Rh3Cu2Ag2 (space group Cmcm) by PBEsol+DMFT → electronic specific heat coefficient C_el/T 21.798 mJ/(mol K²)
YFePdSi2 (space group I-4m2, No. 119), (1 0 0) face, 9.9 Å thin film by PBEsol+DMFT → electronic specific heat coefficient C_el/T 17.305 mJ/(mol K²)
Ni5Si (space group P-62m, No. 189), (10-10) face, 3.7 Å thin film by PBEsol+DMFT → electronic specific heat coefficient C_el/T 98.94 mJ/(mol K²)
ErFe2Si2 (space group I4/mmm), -2% biaxial strain in the (001) plane by PBEsol+DMFT → electronic specific heat coefficient C_el/T 18.305 mJ/(mol K²)
TiIrPt2 (space group P4/mmm, No. 123) by PBEsol+DMFT → electronic specific heat coefficient C_el/T 5.840 mJ/(mol K²)
ZrTiSe3Te (space group Cm, No. 8), under 1.5 GPa pressure by PBEsol+DMFT → electronic specific heat coefficient C_el/T 2.604 mJ/(mol K²)
Ni11Si5 (space group Pm-3m) by PBEsol+DMFT → electronic specific heat coefficient C_el/T 23.62 mJ/(mol K²)
VP2S6 (space group R3, No. 146) by PBEsol+DMFT → electronic specific heat coefficient C_el/T 65.709 mJ/(mol K²)
Sc2TiO (space group P63/mmc, No. 194) by PBEsol+DMFT → electronic specific heat coefficient C_el/T 8.876 mJ/(mol K²)
Pd5Cu4 (space group I4/mmm, No. 139), (1 1 0) face, 5.7 Å thin film by PBEsol+DMFT → electronic specific heat coefficient C_el/T 9.810 mJ/(mol K²)
WNbS2Se2 (space group R3m) by PBEsol+DMFT → electronic specific heat coefficient C_el/T 7.590 mJ/(mol K²)
Nb3CrC4 (space group Pm-3m, No. 221) by PBEsol+DMFT → electronic specific heat coefficient C_el/T 28.896 mJ/(mol K²)